We ran r²SCAN on Na<sub>2</sub>AuBi in Cmcm and found that its crystal density is 7.08 g/cm³, its energy relative to competing phases is -35 meV atom⁻¹ and its energy of cohesion is 2.41 eV atom⁻¹.
When amorphous Co50W50 is calculated with r²SCAN (remark: a learned potential made the glass; some cells are partly ordered), the volumetric mass density is 15.1 g/cm³.
We ran r²SCAN on ordered CdS<sub>0.5</sub>Se<sub>0.25</sub>Te<sub>0.25</sub> in R3m and found that its crystal density is 6.523 g/cm³, its average nearest-neighbour interatomic distance is 2.810 angstrom, its unit cell dimension a is 4.004 angstrom, its lattice parameter c is 39.62 angstrom and its average nearest-neighbor distance at the 6-coordinate Cd site is 2.843 angstrom.
We ran r²SCAN on Ba<sub>3</sub>CuZn<sub>3</sub> in C2/m and found that its crystal density is 5.18 g/cm³, its energy relative to competing phases is 47 meV atom⁻¹, its energy of cohesion is 2.19 eV atom⁻¹ and its density of states at the Fermi energy is 0.68 per eV per atom.
When ordered Mg<sub>0.5</sub>Zn<sub>0.5</sub>SnO<sub>3</sub> in R3 is calculated with HSE, the crystal density is 6.198 g/cm³, the average nearest-neighbour interatomic distance is 2.032 angstrom, the unit cell dimension a is 5.273 angstrom, the lattice parameter c is 14.13 angstrom and the average nearest-neighbor distance at the 6-coordinate Mg site is 2.127 angstrom.
When amorphous Al78Si22 oxynitride with 8% N is calculated with r2SCAN+rVV10 (remark: a learned potential made the glass), the mass per unit volume is 3.011 g/cm³, the E is 149.839 GPa, the avg. CN of cations is 4.444, the average distance between bonded atoms is 1.787 angstrom and the energy of formation ΔE<sub>f</sub> is -2.967 eV atom⁻¹.
When a-FeCoB (atomic ratio Fe:Co:B = 84:6:10) is calculated with r²SCAN (remark: a learned potential made the glass), the volumetric mass density is 7.56 g/cm³.
We ran r2SCAN+rVV10 on CSb<sub>3</sub> in C2/m and found that its crystal density is 5.42 g/cm³, its energy relative to competing phases is 470 meV atom⁻¹, its energy of cohesion is 3.55 eV atom⁻¹ and its density of states at the Fermi energy is 0.05 per eV per atom.
When ordered Sr<sub>0.25</sub>Ca<sub>0.75</sub>AlGe in P-6m2 is calculated with r²SCAN, the crystal density is 3.59 g/cm³, the energy relative to competing phases is 30 meV atom⁻¹, the energy of cohesion is 3.70 eV atom⁻¹ and the density of states at the Fermi energy is 0.34 per eV per atom.
We ran GGA-PBEsol on Cu<sub>5</sub>Te<sub>4</sub> in Pmm2 and found that its crystal density is 7.57 g/cm³, its energy relative to competing phases is -4 meV atom⁻¹ and its density of states at the Fermi energy is 0.41 per eV per atom.
When ScMo<sub>3</sub>N<sub>6</sub> in P6<sub>3</sub>22 is calculated with r²SCAN, the crystal density is 5.87 g/cm³, the energy of cohesion is 5.58 eV atom⁻¹ and the density of states at the Fermi energy is 0.65 per eV per atom.
When amorphous Al45Sr33Hf22 oxide is calculated with r2SCAN+rVV10 (remark: a learned potential made the glass), the volumetric mass density is 5.01 g/cm³.
We ran r²SCAN on CaGe in Cmcm and found that its crystal density is 3.80 g/cm³, its energy relative to competing phases is -48 meV atom⁻¹, its energy of cohesion is 3.74 eV atom⁻¹ and its density of states at the Fermi energy is 0.34 per eV per atom.
We ran r2SCAN+rVV10 on non-crystalline La<sub>33.6</sub>Al<sub>6.4</sub>O<sub>60</sub> (remark: a learned potential made the glass) and found that its volumetric mass density is 5.83 g/cm³.
We ran r²SCAN on K<sub>2</sub>CuMn<sub>2</sub>(SH)S<sub>3</sub> in Cm and found that its crystal density is 2.99 g/cm³, its energy relative to competing phases is 31 meV atom⁻¹ and its energy of cohesion is 3.61 eV atom⁻¹.
When amorphous Zr53Cu26Al21 is calculated with r²SCAN (remark: a learned potential made the glass), the mass per unit volume is 6.269 g/cm³ and the energy of formation ΔE<sub>f</sub> is -0.178 eV atom⁻¹.
When CaPb<sub>2</sub>Bi<sub>2</sub> in Cmcm is calculated with r²SCAN, the crystal density is 9.21 g/cm³, the energy relative to competing phases is 37 meV atom⁻¹, the energy of cohesion is 2.79 eV atom⁻¹ and the density of states at the Fermi energy is 0.42 per eV per atom.
When Sc<sub>6</sub>Sn<sub>2</sub>N in P-3m1 is calculated with r²SCAN, the crystal density is 4.771 g/cm³, the average nearest-neighbour interatomic distance is 2.421 angstrom, the unit cell dimension a is 6.344 angstrom, the lattice parameter c is 5.204 angstrom and the average nearest-neighbor distance at the 6-coordinate N site is 2.206 angstrom.
We ran r2SCAN+D3(BJ) on As<sub>2</sub>SeS<sub>2</sub>O<sub>2</sub> in C2/c and found that its crystal density is 4.017 g/cm³, its average nearest-neighbour interatomic distance is 1.885 angstrom, its unit cell dimension a is 18.89 angstrom, its b-axis length is 4.533 angstrom, its lattice parameter c is 6.351 angstrom and its lattice angle β of the conventional cell is 98.96 degrees.
When non-crystalline Si<sub>14.8</sub>B<sub>12.6</sub>Al<sub>9.6</sub>O<sub>63</sub> is calculated with r2SCAN+rVV10 (remark: a learned potential made the glass), the mass per unit volume is 2.155 g/cm³, the E is 54.685 GPa, the avg. CN of cations is 3.723, the average distance between bonded atoms is 1.591 angstrom and the energy of formation ΔE<sub>f</sub> is -2.840 eV atom⁻¹.
When Sc4Sb3Se in R-3m is calculated with r2SCAN+rVV10, the crystal density is 5.43 g/cm³, the energy relative to competing phases is 17 meV atom⁻¹, the energy of cohesion is 4.80 eV atom⁻¹ and the density of states at the Fermi energy is 0.27 per eV per atom.
When Sc<sub>4</sub>Sn<sub>2</sub>N<sub>3</sub> in P-3m1 is calculated with r²SCAN, the crystal density is 5.56 g/cm³, the energy relative to competing phases is 108 meV atom⁻¹, the energy of cohesion is 5.61 eV atom⁻¹ and the density of states at the Fermi energy is 0.31 per eV per atom.
We ran r²SCAN on a-FeNbB (atomic ratio Fe:Nb:B = 57:16:27) (remark: a learned potential made the glass) and found that its mass per unit volume is 7.469 g/cm³ and its energy of formation ΔE<sub>f</sub> is -0.045 eV atom⁻¹.
When Sr<sub>2</sub>FeCo<sub>2</sub>NiP<sub>4</sub> in P-4m2 is calculated with r²SCAN, the crystal density is 5.25 g/cm³, the energy relative to competing phases is -8 meV atom⁻¹, the energy of cohesion is 4.44 eV atom⁻¹ and the density of states at the Fermi energy is 0.39 per eV per atom.
We ran r²SCAN on InB in Immm and found that its crystal density is 5.99 g/cm³, its energy relative to competing phases is 340 meV atom⁻¹, its energy of cohesion is 3.95 eV atom⁻¹ and its density of states at the Fermi energy is 0.25 per eV per atom.
We ran r²SCAN on Ti<sub>3</sub>W<sub>3</sub>C<sub>2</sub>N<sub>4</sub> in P6<sub>3</sub>/mmc and found that its crystal density is 10.86 g/cm³, its energy of cohesion is 7.11 eV atom⁻¹ and its density of states at the Fermi energy is 0.40 per eV per atom.
We ran r²SCAN on RuPd<sub>3</sub>Ir<sub>2</sub>Si<sub>3</sub> in Cm and found that its crystal density is 11.64 g/cm³, its average nearest-neighbour interatomic distance is 2.407 angstrom, its unit cell dimension a is 12.49 angstrom, its b-axis length is 7.453 angstrom, its lattice parameter c is 6.249 angstrom and its lattice angle β of the conventional cell is 119.3 degrees.